Compound & Space group & System & Functional & Remark & Result \\
\hline
La4AgSe2S & P2/m & - & r²SCAN+rVV10 & - & silver 4d occupation number per atom 9.7; Ag 4d-band center vs. E$_{F}$ (occupied states) -5.51 eV; lanthanum 5d occupation number per atom 2.2; La 5d-band center vs. E$_{F}$ (occupied states) -2.57 eV; lanthanum 4f occupation number per atom 0.2; La 4f-band center vs. E$_{F}$ (occupied states) -2.54 eV \\
C$_{8}$H$_{8}$Br$_{4}$ & No. 14 & - & r²SCAN+rVV10 & - & mean atoms-in-molecules (AIM) charge on C -0.02 e; mean atoms-in-molecules (AIM) charge on H 0.04 e; mean atoms-in-molecules (AIM) charge on Br -0.04 e \\
CuF$_{8}$Sb$_{2}$ & No. 12 & 121Sb Mössbauer resonance & r²SCAN+rVV10 & - & Sb IS vs. InSb -8.30 mm/s; Mössbauer quadrupole coupling of antimony 11.88 mm/s; EFG tensor eigenvalue V$_{zz}$ for Sb -27.1 ×10²¹ V/m²; Sb-site field-gradient asymmetry parameter 0.69 \\
C$_{3}$Sc$_{3}$V & No. 63 & - & r²SCAN & - & ρλ figure of merit along the worst transport axis 377 ×10⁻¹⁶ Ω m² \\
Ba2CrS3 & Pnma & - & HSE & - & computed band-gap energy 1.06 eV \\
zinc-blende InP & F-43m & O on P's site next to interstitial H & HSE & O_P–H_i(0) has rearranged away from the named sites; shallow levels aren't counted & q$_{min}$ (most negative stable charge) 0 e \\
GaLa$_{3}$MnSe$_{7}$ & No. 173 & - & r²SCAN+rVV10 & - & K/G 2.10; longitudinal sound velocity 3.85 km s⁻¹; transverse elastic wave velocity v$_{t}$ 2.08 km s⁻¹; average elastic wave velocity v$_{m}$ 2.32 km s⁻¹; Θ$_{D}$ 234 K; minimum lattice thermal conductivity 0.51 W m-1 K-1 \\
Be$_{2}$F$_{8}$In$_{3}$Na & No. 164 & - & r²SCAN & - & m$_{e}$* 0.50 m0 \\
FeMnNi$_{10}$ & No. 12 & - & GGA-PBEsol & - & electronic density of states near the Fermi level (within about 0.4 eV) 1.134 states/eV per atom; electron spin polarization in an energy window around E$_{F}$ -34.62 %; polycrystalline shear modulus in the Voigt-Reuss-Hill approximation 110.2 GPa; Hill Young's modulus E$_{H}$ 283.6 GPa; maximum local spin moment 3.035 μB; Voigt-Reuss-Hill Poisson ratio ν$_{VRH}$ 0.287 \\
RhRuSnZn & No. 216 & Ga$_{Zn}$, 1/8 substitution & r²SCAN & - & electronic density of states near the Fermi level (within about 0.4 eV) 0.287 states/eV per atom \\
Cr$_{3}$FeP$_{4}$ & No. 6 & - & r²SCAN & metallic, and in good metals electrons carry most of the heat & K/G 1.13; longitudinal sound velocity 6.80 km s⁻¹; transverse elastic wave velocity v$_{t}$ 4.33 km s⁻¹; average elastic wave velocity v$_{m}$ 4.76 km s⁻¹; Θ$_{D}$ 602 K; minimum lattice thermal conductivity 1.6 W m-1 K-1 \\
Ca$_{6}$S$_{8}$Zr & No. 225 & - & DD-RSH-CAM & - & computed smallest valence-to-conduction band gap at the same k-point 3.848 eV \\
FeO$_{4}$U & No. 29 & - & r²SCAN+U & - & √⟨u_a²⟩ of Fe at 298 K 0.072 Å; b-axis RMS displacement of Fe at 298 K 0.084 Å; rms thermal displacement of Fe atoms parallel to c at 298 K 0.081 Å; √⟨u_a²⟩ of U at 298 K 0.062 Å; b-axis RMS displacement of U at 298 K 0.057 Å; rms thermal displacement of U atoms parallel to c at 298 K 0.061 Å \\
YPt3P & I4mm & - & r²SCAN & - & DOS(E$_{F}$) (with SOC) 0.36 per eV per atom; cohesive energy with SOC 5.66 eV atom⁻¹ \\
HfSe$_{2}$/HfS$_{2}$ van der Waals heterostructure & - & - & HSE06 with r²SCAN's spin-orbit shift & - & computed band gap of HfS$_{2}$ 2.01 eV; computed band gap of HfSe$_{2}$ 1.13 eV \\
AsCrFe & No. 189 & - & r²SCAN & - & volume per atom 14.5 A^3/atom \\
ilmenite-type NiO$_{3}$Ti & - & Pb$_{Ni}$, 1/8 substitution & GGA-PBEsol & not the ground state & energy of substitution 0.69 eV \\
C$_{2}$HfZr & No. 123 & - & Eliashberg theory (on r²SCAN's linear response, with PBEsol's spin-orbit correction) & - & linear specific heat coefficient γ$_{el}$ (r2SCAN, incl. any SOC correction) 1.14 mJ/(mol K²); T$_{c}$ (anisotropic Eliashberg, r2SCAN, any SOC correction included) 0.0 K; EPC constant λ 0.18; superconducting T$_{c}$ within the isotropic approximation to Eliashberg theory 0.0 K; product λ⟨ω²⟩ of EPC constant and mean square phonon frequency in r2SCAN, with any SOC correction 457 meV²; α²F-weighted log-average phonon energy from r2SCAN, including any correction for SOC 40.4 meV \\
IrSi$_{3}$Y$_{4}$ & No. 25 & - & r²SCAN & - & bulk modulus B 95.1 GPa \\
As$_{2}$Ba$_{3}$O$_{16}$P$_{4}$ & No. 15 & N$_{O}$, at (0.16, 0.43, 0.34), Wyckoff 8f, defect E$_{form}$ minimized over allowed chemical potentials & r²SCAN with HSE06 band edges & - & defect formation energy at mid-gap 2.07 eV \\
Au$_{2}$BaGa & No. 62 & - & r²SCAN & - & gallium 4p occupation number per atom 2.7; Ga 4p-band center vs. E$_{F}$ (occupied states) -2.83 eV \\
orthorhombic InSbS$_{3}$(001)/tetragonal Ag$_{2}$BaGeS$_{4}$(110) stack & - & - & r²SCAN+rVV10 & - & work per unit area to separate the interface into two free surfaces 0.497 J m-2; shortest interatomic distance across the interface 2.43 Å; interface dipole potential -0.00885 eV \\
AgIn$_{2}$LiTe$_{4}$ & No. 82 & same cell size and shape as LiAgGa$_{2}$Te$_{4}$ & r²SCAN & - & average nearest-neighbor distance ⟨d$_{NN}$⟩ 2.654 Å; mean distance d$_{avg}$ of the 4 nearest atoms from the In site 2.748 Å \\
AgBr$_{6}$Ra$_{2}$ & No. 14 & - & r²SCAN+rVV10 & - & E$_{f}$ -1.76 eV atom⁻¹ \\